{"compound": "ordered In0.8Al0.2Sb", "space_group": "R-3m", "method": "PET-MAD-S 1.6 (machine-learned potential)", "modulus of rigidity (Hill average) [GPa]": 25.58, "E_VRH [GPa]": 66.08, "C11 [GPa]": 85.82, "C12 [GPa]": 31.81, "C13 [GPa]": 41.64, "C33 [GPa]": 73.99}
{"compound": "Mg3HgO4", "space_group": "P3m1", "method": "PET-OMAD-S (machine-learned potential)", "modulus of rigidity (Hill average) [GPa]": 13.88, "E_VRH [GPa]": 39.91, "C11 [GPa]": 139.2, "C12 [GPa]": 81.48, "C13 [GPa]": 87.06, "C33 [GPa]": 186.8}
{"compound": "NiCo2CuSn4", "space_group": "C2/m", "method": "SevenNet-l3i5 (machine-learned potential)", "modulus of rigidity (Hill average) [GPa]": 19.81, "E_VRH [GPa]": 56.24, "ν (Hill average)": 0.419, "aggregate compressional wave velocity VP [km s⁻¹]": 4.127, "polycrystalline shear wave velocity [km s⁻¹]": 1.539, "elastic Debye temperature θD [K]": 199.4}
{"compound": "MgPbSn2Te4", "space_group": "Cmmm", "method": "MACE-MPA-0 (machine-learned potential)", "modulus of rigidity (Hill average) [GPa]": 20.05, "E_VRH [GPa]": 51.08, "ν (Hill average)": 0.274, "aggregate compressional wave velocity VP [km s⁻¹]": 3.179, "polycrystalline shear wave velocity [km s⁻¹]": 1.774, "elastic Debye temperature θD [K]": 185.4}